Formula & Symmetry & Functional & Result \\
\hline
Cu$_{5}$LaSi$_{3}$ & Cmcm & GGA-PBEsol & volume of the conventional unit cell 534.6 Å³; number of formula units Z 4 \\
Pr2IrSi3 & P6/mmm & r²SCAN & volume of the conventional unit cell 253.8 Å³; number of atoms in the cell 12 \\
Au$_{3}$LaSr & Cmcm & r²SCAN & volume of the conventional unit cell (20 atoms) 537.1 Å³ \\
ZnTe & F-43m & PBE+D3(BJ) & volume of the conventional unit cell (8 atoms) 225.7 Å³ \\
Fe$_{2}$Ni & Cmme & DFT-LDA & volume of the conventional unit cell 125.0 Å³; number of atoms in the cell 12 \\
NaSbSe2 & Fd-3m & GGA-PBE & volume of the conventional unit cell 1680 Å³; number of formula units Z 16 \\
F$_{6}$ScTl & R$\bar{3}$ & SevenNet-0 (machine-learned potential) & volume of the conventional unit cell (hexagonal axes, Z = 3) 438.3 Å³ \\
CsCdBr3 & P63/mmc & r²SCAN+rVV10 & volume of the conventional unit cell (Z = 2) 336.2 Å³; volume per atom 33.62 Å³ \\